First-principles data

| Crystal | Space group | Theory | Result |
|---|---|---|---|
| Zn₃CuPd | Pnma, orthorhombic | DFT-r2SCAN | volume of the unit cell 267.6 Å³; number of atoms in the cell 20; volume per atom 13.38 Å³ |
| PdTi₂N | R3m, rhombohedral | DFT-HSE06 | unit-cell volume (hexagonal axes, Z = 3) 150.3 Å³ |
| MgPdTe | F-43m | DFT-r2SCAN | cell volume V (Z = 4) 257.4 Å³; volume per atom 21.45 Å³ |
| AlKSb₄ | Pnma, orthorhombic | DFT-HSE06 | unit cell volume (24 atoms) 806.4 Å³ |
| BiAg₄Sb₃O₄S₄ | I4mm, tetragonal | rev-vdW-DF2 | unit cell volume (Z = 2) 548.0 Å³ |
| wurtzite InN | - | DFT-PBEsol | unit-cell volume (Z = 2) 62.10 Å³ |
| Cu2Zn2Ge | P-3m1 | DFT-HSE06 | volume of the unit cell (Z = 1) 74.55 Å³ |
| CuIr | P6̄m2, hexagonal | PET-OMAD-S (machine-learned potential) | conventional cell volume 25.93 Å³; number of atoms in the cell 2 |
| InGa2S3 | Cm | DFT-HSE06 | volume of the conventional unit cell (Z = 4) 625.7 Å³; volume per atom 26.07 Å³ |
| cubic CdSe | F4̄3m, cubic | optB86b-vdW | unit-cell volume 232.5 Å³; number of atoms in the cell 8 |
| α-Al₂O₃ | R3̄c, rhombohedral | DFT-PBEsol | unit cell volume (hexagonal axes) 256.9 Å³; number of formula units Z 6 |
| Al₁₀GaInSb₂As₁₀ | Fmm2, orthorhombic | DFT-r2SCAN | unit cell volume (Z = 4) 2330 Å³ |
| Ba4SbAsH2 | Imma | DFT-HSE06 | volume of the conventional unit cell (32 atoms) 972.4 Å³ |
| In₂Tl₃I₅ | C2/m, monoclinic | DFT-r2SCAN | cell volume (Z = 2) 865.8 Å³ |
| SnPbSeTe | R3m, rhombohedral | WC | unit cell volume (hexagonal axes, Z = 3) 364.8 Å³ |
| Sc₂MgS₄ thiospinel | - | HSEsol | volume of the unit cell (56 atoms) 1183 Å³ |